{"compound": "tetragonal NiSe", "space_group": "No. 131", "method": "DFT-PBEsol", "unit cell volume [Å³]": 72.45, "number of formula units Z": 2}
{"compound": "Pd15PtIn4", "space_group": "P4/mmm", "method": "DFT-r2SCAN", "conventional cell volume [Å³]": 315.4, "number of atoms in the cell": 20, "volume per atom [Å³]": 15.77}
{"compound": "orthorhombic Cu2GeS3", "space_group": "No. 43", "method": "DFT-r2SCAN", "volume of the conventional unit cell (96 atoms) [Å³]": 1755, "volume per atom [Å³]": 18.28}
{"compound": "rhombohedral La2ON", "space_group": "No. 166", "method": "DFT-PBEsol", "volume of the unit cell (hexagonal axes) [Å³]": 207.1, "number of atoms in the cell": 12}